Calculated properties

Compound & Symmetry & Method & Remark & B/G & Longitudinal wave speed cL [km/s] & S-wave velocity VS [km/s] & Mean sound velocity vm [km/s] & T_Debye [K] & Minimum lattice thermal conductivity [W m⁻¹ K⁻¹] \\
\hline
LaInPO & R-3m & r²SCAN & - & 1.81 & 5.01 & 2.83 & 3.14 & 334 & 0.75 \\
TlFe3(SO4)2(OH)6 & R-3m & r²SCAN+U & - & 1.41 & 4.93 & 2.98 & 3.29 & 445 & 1.3 \\
Ga3 Ni2 Ti3 & P-62m & r²SCAN & metallic, and in good metals electrons carry most of the heat & 1.98 & 5.97 & 3.28 & 3.66 & 448 & 1.2 \\
F1 Ir1 O2 & Cc & r²SCAN & metallic, and in good metals electrons carry most of the heat & 1.29 & 4.31 & 2.66 & 2.94 & 387 & 1.1 \\
VNiRuGe & I-4m2 & r²SCAN & metallic, and in good metals electrons carry most of the heat & 3.40 & 5.90 & 2.71 & 3.06 & 390 & 1.2 \\
Ag5 F12 In2 & C2/m & r²SCAN & - & 4.65 & 2.97 & 1.22 & 1.38 & 165 & 0.49 \\
Ca2 Ga4 Ir3 Mn1 & P-4m2 & r²SCAN & metallic, and in good metals electrons carry most of the heat & 3.61 & 4.12 & 1.85 & 2.09 & 236 & 0.63 \\
RhF3 & R-3c & r²SCAN & - & 1.71 & 4.62 & 2.65 & 2.94 & 385 & 1.1 \\